First-principles data

formula & symmetry & functional & result \\
\hline
Ag$_2$InSn intermetallic & Cmmm & DFT-r2SCAN & cell volume (Z = 2) 168.9 Å³; volume per atom 21.11 Å³ \\
Ta$_3$Ir$_3$Ge$_2$C & P6$_3$/mcm & DFT-r2SCAN & cell volume (18 atoms) 261.7 Å³ \\